Simulation summary

r2SCAN+rVV10 predicts that Cs3AsTe3 in P21/m has a volume of the conventional unit cell (Z = 2) of 607.6 Å³ and a volume per atom of 43.40 Å³.

DFT-PBEsol gives B2 H1 Mo1 Te1 Ti4 in I4/mcm, no. 140 a volume of the conventional unit cell of 442.1 Å³ and a number of atoms in the cell of 36.

DFT (LDA) predicts that Al1 Ga1 S6 Sb2 in R3m, no. 160 has a volume of the conventional unit cell (hexagonal axes) of 608.7 Å³ and a number of atoms in the cell of 30.

PET-OMat-S (machine-learned potential) gives InB4P5 in Cm a volume of the conventional unit cell (Z = 2) of 277.7 Å³ and a volume per atom of 13.89 Å³.

optB88-vdW predicts that Pt2GeSi in Pmma has a volume of the conventional unit cell of 128.2 Å³ and a number of formula units Z of 2.

r2SCAN0 predicts that Ga3 Rh1 in P4₂/mnm, no. 136 has a volume of the conventional unit cell (16 atoms) of 270.2 Å³ and a volume per atom of 16.89 Å³.

DFT-r2SCAN gives As2 Hf6 Pb1 in P3, no. 143 a volume of the conventional unit cell (18 atoms) of 365.2 Å³ and a volume per atom of 20.29 Å³.

DFT-r2SCAN predicts that Cd1 Mg1 S3 Se1 Zn2 in Cm, no. 8 has a volume of the conventional unit cell of 359.7 Å³, a number of formula units Z of 2 and a volume per atom of 22.48 Å³.

optB86b-vdW gives beta-PbO a volume of the conventional unit cell of 156.2 Å³, a number of formula units Z of 4 and a volume per atom of 19.53 Å³.

DFT-PBEsol gives Hf2NbSi2Ge in Cmmm a volume of the conventional unit cell (Z = 2) of 201.7 Å³.

SevenNet-0 (machine-learned potential) gives Al4BAs5 in Imm2 a volume of the conventional unit cell of 428.4 Å³ and a number of formula units Z of 2.

DFT-r2SCAN gives K2GeBr6 in Fm-3m a volume of the conventional unit cell of 1129 Å³ and a number of atoms in the cell of 36.

DFT-r2SCAN predicts that Ni1 Zn1 Zr2 in P4/mmm, no. 123 has a volume of the conventional unit cell (4 atoms) of 69.60 Å³.

DFT-PBE gives O4 V1 W1 in Pmn2₁, no. 31 a volume of the conventional unit cell of 129.8 Å³, a number of atoms in the cell of 12 and a volume per atom of 10.82 Å³.

r2SCAN+rVV10 gives C₁₂H₄F₆ in C2/c, no. 15 a volume of the conventional unit cell of 893.2 Å³, a number of atoms in the cell of 88 and a volume per atom of 10.15 Å³.

PET-MAD-S 1.6 (machine-learned potential) predicts that Mg5 S1 Te4 in Imm2, no. 44 has a volume of the conventional unit cell of 623.2 Å³ and a number of formula units Z of 2.